## tetragonal VW3 (space group P4/mmm)
WC results
remark: doubtful: it includes the strain energy of another functional's geometry
energy relative to the Fm-3m structure: 11.89 meV/atom

## monoclinic GeSi2As3 (space group C2/m)
r²SCAN+rVV10 results
nearest neighbours (Si–Si): 2.34 Å
nearest neighbours (Si–As): 2.37 Å
nearest neighbours (Ge–Si): 2.39 Å

## tetragonal MgRuSn4 (space group I4/mcm)
r²SCAN results
plasma energy: 2.5 eV
root mean square Fermi speed: 0.45 ×10⁶ m/s
states of both spins at Fermi level: 0.25 per eV per atom
electron phonon coupling lambda: 0.26
transport electron phonon coupling: 0.26
phonon energy below which half of the transport coupling lies: 16 meV

## Ba3Sr2Ca4 (space group C2/m)
r²SCAN results
magnetisation: 0.025 T
spin polarisation at Fermi level: 0.0 %

## hexagonal Hf2ZnN (space group P6_3/mmc)
r²SCAN results
energy of formation: -1.04 eV per atom

## cubic Fe2RuGa (space group F-43m)
r²SCAN results
nearest neighbours (Fe–Fe): 2.55 Å
nearest neighbours (Fe–Ru): 2.55 Å
nearest neighbours (Ru–Ga): 2.55 Å

## La2Ir2Si (space group C2/c)
r²SCAN results
unscreened plasma energy of free electrons: 2.55 eV
least unscreened plasma energy over polarisations: 2.20 eV
lowest plasmon: 13.03 eV
sunlight absorbed by an opaque piece: 47 %
daylight through a 10 nm film: 26 %
width of hyperbolic range: 0.00 eV

## trigonal SrSiTeO6 (space group P312), p-type transport
r²SCAN+SOC results
remark: The holes are so heavy that they may hop rather than move in bands, which the calculation assumes
highest power factor over relaxation time (300 K): 18 ×10¹⁰ W/(m K² s)
highest power factor over relaxation time (600 K): 18 ×10¹⁰ W/(m K² s)
highest power factor over relaxation time (900 K): 17 ×10¹⁰ W/(m K² s)

## hexagonal Hf2AuC (space group P6_3/mmc)
r²SCAN results
electrons per atom (filled shells, Hf 5d): 2.9
band centre from the Fermi level (filled shells, Hf 5d): -2.96 eV
electrons per atom (filled shells, Au 5d): 9.5
band centre from the Fermi level (filled shells, Au 5d): -4.87 eV
electrons per atom (filled shells, C 2p): 3.4
band centre from the Fermi level (filled shells, C 2p): -3.47 eV

## C6H12MgO14P2 (space group P-1)
r²SCAN and r²SCAN+rVV10 results
static permittivity: 4.2

## orthorhombic Ra(BF4)Cl (space group Pmn2_1)
r²SCAN results
energy above hull: 0.0 meV/atom
cohesive energy: 5.15 eV/atom
density: 4.69 g/cm³
formation energy with spin-orbit coupling: -3.367 eV/atom

## orthorhombic C5H5BrClN (space group Pca2_1)
r²SCAN+rVV10 results
electrons per atom (filled shells, C 2p): 2.8
band centre from the valence band top (filled shells, C 2p): -5.16 eV
electrons per atom (filled shells, H 1s): 0.6
band centre from the valence band top (filled shells, H 1s): -6.12 eV
electrons per atom (filled shells, N 2p): 3.5
band centre from the valence band top (filled shells, N 2p): -6.78 eV